{"compound": "Na₂ZnRh₂O₆ (sodium zinc rhodium oxide)", "space_group": "C2/m", "method": "r2SCAN meta-GGA", "density of states effective mass for electrons [m₀]": 6.2, "Nc at 300 K [cm⁻³]": 3.8e+20, "energy offset of the next same-spin conduction band [eV]": 0.01, "energy offset to the CBM of the other spin channel [eV]": 1.93, "hole effective mass mh* [m₀]": 2.0, "hole density-of-states effective mass [m₀]": 1.5}
{"compound": "C10H8Cl2N8Zn", "space_group": "Cc", "method": "r²SCAN+rVV10", "density of states effective mass for electrons [m₀]": 8.8, "Nc at 300 K [cm⁻³]": 6.6e+20, "energy difference between the first and second conduction bands [eV]": 0.00, "hole effective mass mh* [m₀]": 11, "hole density-of-states effective mass [m₀]": 8.0, "effective DOS Nv (T = 300 K) [cm⁻³]": 5.6e+20}
{"compound": "Ba2La2O5", "space_group": "Pnma", "method": "r2SCAN meta-GGA", "density of states effective mass for electrons [m₀]": 0.58, "Nc at 300 K [cm⁻³]": 1.1e+19, "energy difference between the first and second conduction bands [eV]": 0.17, "hole effective mass mh* [m₀]": 1.2, "hole density-of-states effective mass [m₀]": 12, "effective DOS Nv (T = 300 K) [cm⁻³]": 1.1e+21}
{"compound": "Ra2LuO3Cl", "space_group": "P4/nmm", "method": "r2SCAN meta-GGA", "density of states effective mass for electrons [m₀]": 0.72, "Nc at 300 K [cm⁻³]": 1.5e+19, "energy difference between the first and second conduction bands [eV]": 0.08, "hole effective mass mh* [m₀]": 1.8, "hole density-of-states effective mass [m₀]": 5.7, "effective DOS Nv (T = 300 K) [cm⁻³]": 3.4e+20}
{"compound": "Cs₄PoSe", "space_group": "P4/mmm", "method": "r²SCAN+rVV10", "density of states effective mass for electrons [m₀]": 0.33, "Nc at 300 K [cm⁻³]": 4.7e+18, "energy difference between the first and second conduction bands [eV]": 0.64, "hole effective mass mh* [m₀]": 3.2, "hole density-of-states effective mass [m₀]": 6.3, "effective DOS Nv (T = 300 K) [cm⁻³]": 4e+20}
{"compound": "Ba₂FeTeO₆", "space_group": "C2/m", "method": "r²SCAN+U", "density of states effective mass for electrons [m₀]": 0.56, "Nc at 300 K [cm⁻³]": 1e+19, "energy offset of the next same-spin conduction band [eV]": 0.66, "hole effective mass mh* [m₀]": 18, "hole density-of-states effective mass [m₀]": 9.0, "effective DOS Nv (T = 300 K) [cm⁻³]": 6.7e+20}
{"compound": "CrTiF₆ (chromium titanium fluoride)", "space_group": "I4/mmm", "method": "r²SCAN+U", "density of states effective mass for electrons [m₀]": 32, "Nc at 300 K [cm⁻³]": 4.6e+21, "energy offset of the next same-spin conduction band [eV]": 0.00, "hole effective mass mh* [m₀]": 1.9, "hole density-of-states effective mass [m₀]": 4.1, "effective DOS Nv (T = 300 K) [cm⁻³]": 2.1e+20}
{"compound": "CsTlVCl₆ (cesium thallium vanadium chloride)", "space_group": "C2", "method": "r²SCAN+U+rVV10", "density of states effective mass for electrons [m₀]": 9.5, "Nc at 300 K [cm⁻³]": 7.4e+20, "energy offset of the next same-spin conduction band [eV]": 0.03, "energy offset to the CBM of the other spin channel [eV]": 0.90, "hole effective mass mh* [m₀]": 1.6, "hole density-of-states effective mass [m₀]": 3.1}
{"compound": "TlNi₃O₆ (thallium nickel oxide)", "space_group": "C2/m", "method": "r²SCAN+U", "density of states effective mass for electrons [m₀]": 2.4, "Nc at 300 K [cm⁻³]": 9.6e+19, "energy offset of the next same-spin conduction band [eV]": 0.21, "energy offset to the CBM of the other spin channel [eV]": 0.66, "hole effective mass mh* [m₀]": 2.9, "hole density-of-states effective mass [m₀]": 4.8}
{"compound": "C₁₀H₈I₃N₂Sb", "space_group": "P1̄", "method": "r²SCAN+rVV10", "density of states effective mass for electrons [m₀]": 2.1, "Nc at 300 K [cm⁻³]": 7.7e+19, "energy difference between the first and second conduction bands [eV]": 0.11, "hole effective mass mh* [m₀]": 3.6, "hole density-of-states effective mass [m₀]": 4.5, "effective DOS Nv (T = 300 K) [cm⁻³]": 2.4e+20}
{"compound": "FrCmTe2", "space_group": "P63/mmc", "method": "r²SCAN+rVV10", "density of states effective mass for electrons [m₀]": 0.84, "Nc at 300 K [cm⁻³]": 1.9e+19, "energy offset of the next same-spin conduction band [eV]": 0.00, "hole effective mass mh* [m₀]": 0.78, "hole density-of-states effective mass [m₀]": 2.2, "effective DOS Nv (T = 300 K) [cm⁻³]": 8e+19}
{"compound": "Cu2PS5", "space_group": "P1", "method": "r²SCAN+rVV10", "density of states effective mass for electrons [m₀]": 2.2, "Nc at 300 K [cm⁻³]": 8e+19, "energy offset of the next same-spin conduction band [eV]": 1.65, "hole effective mass mh* [m₀]": 2.1, "hole density-of-states effective mass [m₀]": 3.6, "effective DOS Nv (T = 300 K) [cm⁻³]": 1.7e+20}
{"compound": "AmVO₄ (americium vanadium oxide)", "space_group": "Fddd", "method": "r2SCAN meta-GGA", "density of states effective mass for electrons [m₀]": 21, "Nc at 300 K [cm⁻³]": 2.3e+21, "energy offset of the next same-spin conduction band [eV]": 0.69, "hole effective mass mh* [m₀]": 25, "hole density-of-states effective mass [m₀]": 15, "effective DOS Nv (T = 300 K) [cm⁻³]": 1.4e+21}
{"compound": "LaCo2PaO6", "space_group": "R-3", "method": "r²SCAN+U", "density of states effective mass for electrons [m₀]": 6.4, "Nc at 300 K [cm⁻³]": 4.1e+20, "energy offset of the next same-spin conduction band [eV]": 0.11, "hole effective mass mh* [m₀]": 7.1, "hole density-of-states effective mass [m₀]": 12, "effective DOS Nv (T = 300 K) [cm⁻³]": 9.9e+20}
{"compound": "BaCaMgTe₃ (barium calcium magnesium telluride)", "space_group": "Cmcm", "method": "r²SCAN+rVV10", "density of states effective mass for electrons [m₀]": 0.46, "Nc at 300 K [cm⁻³]": 7.9e+18, "energy difference between the first and second conduction bands [eV]": 0.43, "hole effective mass mh* [m₀]": 0.68, "hole density-of-states effective mass [m₀]": 0.98, "effective DOS Nv (T = 300 K) [cm⁻³]": 2.4e+19}
{"compound": "Ba4CuNb3O12", "space_group": "Im-3m", "method": "r2SCAN meta-GGA", "density of states effective mass for electrons [m₀]": 6.0, "Nc at 300 K [cm⁻³]": 3.7e+20, "energy difference between the first and second conduction bands [eV]": 0.00, "hole effective mass mh* [m₀]": 1.5, "hole density-of-states effective mass [m₀]": 8.2, "effective DOS Nv (T = 300 K) [cm⁻³]": 5.9e+20}
{"compound": "SrB₂H₆", "space_group": "R3m", "method": "r²SCAN+rVV10", "density of states effective mass for electrons [m₀]": 8.2, "Nc at 300 K [cm⁻³]": 5.9e+20, "energy difference between the first and second conduction bands [eV]": 0.83, "hole effective mass mh* [m₀]": 2.1, "hole density-of-states effective mass [m₀]": 13, "effective DOS Nv (T = 300 K) [cm⁻³]": 1.2e+21}
{"compound": "Na4CoO3", "space_group": "Cc", "method": "r²SCAN+U", "density of states effective mass for electrons [m₀]": 0.58, "Nc at 300 K [cm⁻³]": 1.1e+19, "energy offset of the next same-spin conduction band [eV]": 1.02, "hole density-of-states effective mass [m₀]": 30, "effective DOS Nv (T = 300 K) [cm⁻³]": 4.1e+21, "spacing between the uppermost valence band and the next one of like spin [eV]": 0.00}
{"compound": "Se", "space_group": "Cc", "method": "r²SCAN+rVV10", "density of states effective mass for electrons [m₀]": 0.98, "Nc at 300 K [cm⁻³]": 2.5e+19, "energy difference between the first and second conduction bands [eV]": 0.48, "hole effective mass mh* [m₀]": 0.91, "hole density-of-states effective mass [m₀]": 2.1, "effective DOS Nv (T = 300 K) [cm⁻³]": 7.9e+19, "experiment": "Se (trigonal, P3121): hole mass 1.4 m_e (density-of-states)"}
{"compound": "WICl₃", "space_group": "C2/m", "method": "r²SCAN+U+rVV10", "density of states effective mass for electrons [m₀]": 7.2, "Nc at 300 K [cm⁻³]": 4.8e+20, "energy offset of the next same-spin conduction band [eV]": 0.06, "hole effective mass mh* [m₀]": 4.9, "hole density-of-states effective mass [m₀]": 7.1, "effective DOS Nv (T = 300 K) [cm⁻³]": 4.7e+20}
{"compound": "AgBiCr₂O₈ (silver bismuth chromium oxide)", "space_group": "I4̄", "method": "r2SCAN meta-GGA", "density of states effective mass for electrons [m₀]": 6.1, "Nc at 300 K [cm⁻³]": 3.8e+20, "energy difference between the first and second conduction bands [eV]": 0.36, "hole effective mass mh* [m₀]": 7.0, "hole density-of-states effective mass [m₀]": 18, "effective DOS Nv (T = 300 K) [cm⁻³]": 1.9e+21}
{"compound": "BaCe₂CoS₅ (barium cerium cobalt sulfide)", "space_group": "I4/mcm", "method": "r2SCAN meta-GGA", "density of states effective mass for electrons [m₀]": 3.0, "Nc at 300 K [cm⁻³]": 1.3e+20, "energy offset of the next same-spin conduction band [eV]": 0.10, "hole density-of-states effective mass [m₀]": 22, "effective DOS Nv (T = 300 K) [cm⁻³]": 2.6e+21, "spacing between the uppermost valence band and the next one of like spin [eV]": 0.00}
{"compound": "Sr₃Ga₂O₆ (strontium gallium oxide)", "space_group": "I4/mmm", "method": "r2SCAN meta-GGA", "density of states effective mass for electrons [m₀]": 0.43, "Nc at 300 K [cm⁻³]": 7.1e+18, "energy difference between the first and second conduction bands [eV]": 1.56, "hole effective mass mh* [m₀]": 1.2, "hole density-of-states effective mass [m₀]": 2.3, "effective DOS Nv (T = 300 K) [cm⁻³]": 8.5e+19}
{"compound": "Sr₄PbCeO₈ (strontium lead cerium oxide)", "space_group": "P2/m", "method": "r2SCAN meta-GGA", "density of states effective mass for electrons [m₀]": 1.0, "Nc at 300 K [cm⁻³]": 2.7e+19, "energy difference between the first and second conduction bands [eV]": 0.44, "hole effective mass mh* [m₀]": 6.4, "hole density-of-states effective mass [m₀]": 5.9, "effective DOS Nv (T = 300 K) [cm⁻³]": 3.6e+20}
{"compound": "Sr₂Cu₂US₅ (strontium copper uranium sulfide)", "space_group": "C2/m", "method": "r2SCAN meta-GGA", "density of states effective mass for electrons [m₀]": 4.8, "Nc at 300 K [cm⁻³]": 2.6e+20, "energy offset of the next same-spin conduction band [eV]": 0.02, "energy offset to the CBM of the other spin channel [eV]": 0.41, "hole effective mass mh* [m₀]": 4.4, "hole density-of-states effective mass [m₀]": 5.8}
{"compound": "Tl3Y2PuSe6", "space_group": "C2/m", "method": "r²SCAN+rVV10", "density of states effective mass for electrons [m₀]": 9.3, "Nc at 300 K [cm⁻³]": 7.1e+20, "energy offset of the next same-spin conduction band [eV]": 0.00, "energy offset to the CBM of the other spin channel [eV]": 0.82, "hole effective mass mh* [m₀]": 25, "hole density-of-states effective mass [m₀]": 6.5}
{"compound": "Fr4TlF5", "space_group": "I4", "method": "r2SCAN meta-GGA", "density of states effective mass for electrons [m₀]": 2.7, "Nc at 300 K [cm⁻³]": 1.1e+20, "energy difference between the first and second conduction bands [eV]": 0.48, "hole effective mass mh* [m₀]": 3.7, "hole density-of-states effective mass [m₀]": 7.3, "effective DOS Nv (T = 300 K) [cm⁻³]": 4.9e+20}
{"compound": "C₁₆H₁₁N₃O₂", "space_group": "P1̄", "method": "r²SCAN+rVV10", "density of states effective mass for electrons [m₀]": 7.0, "Nc at 300 K [cm⁻³]": 4.7e+20, "energy difference between the first and second conduction bands [eV]": 0.25, "hole effective mass mh* [m₀]": 14, "hole density-of-states effective mass [m₀]": 7.6, "effective DOS Nv (T = 300 K) [cm⁻³]": 5.2e+20}
{"compound": "ordered CaTe₀.₈Se₀.₂", "space_group": "Immm", "method": "r²SCAN+rVV10", "density of states effective mass for electrons [m₀]": 0.95, "Nc at 300 K [cm⁻³]": 2.3e+19, "energy difference between the first and second conduction bands [eV]": 0.06, "hole effective mass mh* [m₀]": 0.50, "hole density-of-states effective mass [m₀]": 0.53, "effective DOS Nv (T = 300 K) [cm⁻³]": 9.8e+18}
{"compound": "K₃SiF₇", "space_group": "P4/mbm", "method": "r2SCAN meta-GGA", "density of states effective mass for electrons [m₀]": 0.55, "Nc at 300 K [cm⁻³]": 1e+19, "energy difference between the first and second conduction bands [eV]": 2.25, "hole effective mass mh* [m₀]": 7.9, "hole density-of-states effective mass [m₀]": 29, "effective DOS Nv (T = 300 K) [cm⁻³]": 3.9e+21}
{"compound": "InGeO₃", "space_group": "C2/c", "method": "r2SCAN meta-GGA", "density of states effective mass for electrons [m₀]": 3.8, "Nc at 300 K [cm⁻³]": 1.9e+20, "energy difference between the first and second conduction bands [eV]": 0.85, "hole effective mass mh* [m₀]": 2.9, "hole density-of-states effective mass [m₀]": 2.9, "effective DOS Nv (T = 300 K) [cm⁻³]": 1.3e+20}
{"compound": "Na₃Sc₂TiTe₆ (sodium scandium titanium telluride)", "space_group": "C2/m", "method": "r²SCAN+rVV10", "density of states effective mass for electrons [m₀]": 2.9, "Nc at 300 K [cm⁻³]": 1.3e+20, "energy offset of the next same-spin conduction band [eV]": 0.01, "hole effective mass mh* [m₀]": 3.7, "hole density-of-states effective mass [m₀]": 3.2, "effective DOS Nv (T = 300 K) [cm⁻³]": 1.4e+20}